{"formula": "monoclinic Ba2Cl2HgO2", "sg": "C2/m", "xc": "r2SCAN", "conventional cell volume [Å³]": 348.5, "number of atoms in the cell": 14, "volume per atom [Å³]": 24.89}
{"formula": "triclinic zinc bismuth antimonide (Zn8Bi3Sb13)", "sg": "P1", "xc": "r2SCAN+rVV10", "conventional cell volume (Z = 1) [Å³]": 752.6}
{"formula": "trigonal AlBaHSi", "sg": "P3m1", "xc": "PET-OMat-S (machine-learned potential)", "conventional cell volume [Å³]": 85.16, "number of formula units Z": 1}
{"formula": "tetragonal titanium tantalum oxide (TiTa2O6)", "sg": "P42/mnm", "xc": "PBE", "conventional cell volume (Z = 2) [Å³]": 211.7}
{"formula": "tetragonal Ba3F2In2O5", "sg": "I4/mmm", "xc": "SevenNet-0 (machine-learned potential)", "conventional cell volume [Å³]": 420.4, "number of formula units Z": 2}
{"formula": "orthorhombic Cl3F10K3Sn5", "sg": "Cmcm", "xc": "r2SCAN+rVV10", "conventional cell volume [Å³]": 1644, "number of atoms in the cell": 84}
{"formula": "KZn5V5O17(SO4)", "sg": "P1", "xc": "r2SCANh", "conventional cell volume [Å³]": 415.8, "number of atoms in the cell": 33}
{"formula": "Ru5Ge", "sg": "P-3m1", "xc": "r2SCAN", "conventional cell volume [Å³]": 83.21, "number of atoms in the cell": 6, "volume per atom [Å³]": 13.87}
{"formula": "monoclinic CoGePt3Si3", "sg": "Pm", "xc": "PBE", "conventional cell volume [Å³]": 118.0, "number of formula units Z": 1}
{"formula": "cubic intermetallic RuPdGaAl", "sg": "F-43m", "xc": "HSE03", "conventional cell volume [Å³]": 218.3, "number of formula units Z": 4}
{"formula": "Re3Ge", "sg": "I4/mmm", "xc": "PET-OMat-S (machine-learned potential)", "conventional cell volume [Å³]": 119.5, "number of atoms in the cell": 8}
{"formula": "Ag6Cu", "sg": "R-3", "xc": "vdW-DF3-opt1", "conventional cell volume (hexagonal axes) [Å³]": 340.3, "number of atoms in the cell": 21}
{"formula": "triclinic rubidium indium plutonium bromide (RbIn2PuBr6)", "sg": "P1", "xc": "r2SCAN+rVV10", "conventional cell volume [Å³]": 374.6, "number of formula units Z": 1}
{"formula": "Mo4CoGaSe2S6", "sg": "R3m", "xc": "PBEsol", "conventional cell volume (hexagonal axes, Z = 3) [Å³]": 733.6}
{"formula": "tetragonal AsKLi2S4", "sg": "I-42m", "xc": "PBEsol", "conventional cell volume [Å³]": 348.5, "number of atoms in the cell": 16, "volume per atom [Å³]": 21.78}
{"formula": "rhombohedral intermetallic Mg4GaPb", "sg": "R-3m", "xc": "PBEsol", "conventional cell volume (hexagonal axes) [Å³]": 438.7, "number of formula units Z": 3, "volume per atom [Å³]": 24.37}